1. SrSiF$_6$ (R$\bar{3}$, #148): DFT-r2SCAN volume of the unit cell (hexagonal axes) 328.8 Å³, number of atoms in the cell 24
2. CuPt-ordered In$_2$PAs: PET-MAD-S 1.6+D3(BJ) (machine-learned potential) volume of the unit cell (hexagonal axes, 12 atoms) 319.7 Å³, volume per atom 26.64 Å³
3. cubic GaSb: r²SCAN+D4 volume of the unit cell (Z = 4) 227.9 Å³, volume per atom 28.49 Å³
4. rock-salt InAs: DFT-r2SCAN volume of the unit cell (Z = 4) 183.8 Å³
5. Ge$_2$Si (Fm$\bar{3}$m, #225): GFN1-xTB (tight binding) volume of the unit cell (12 atoms) 235.8 Å³
6. CuRuP (F$\bar{4}$3m, #216): MS1 volume of the unit cell (Z = 4) 159.6 Å³, volume per atom 13.30 Å³
7. LiSbS (P21/m): PET-MAD-S 1.6 (machine-learned potential) volume of the unit cell (6 atoms) 143.0 Å³
8. Zn$_2$OS (I$\bar{4}$2d, #122): DFT (LDA) volume of the unit cell (Z = 4) 233.9 Å³
9. Bi$_3$TeO$_9$B (P6$_3$, #173): DFT (LDA) volume of the unit cell 375.2 Å³, number of atoms in the cell 28
10. VScGe (P4/nmm, #129): DFT-r2SCAN volume of the unit cell 102.1 Å³, number of formula units Z 2
11. CuAgSe (C2/m, #12): r²SCAN+rVV10 volume of the unit cell (Z = 4) 229.1 Å³
12. Al$_2$NbTi (P4/mmm, #123): PET-OMat-S (machine-learned potential) volume of the unit cell (Z = 1) 65.96 Å³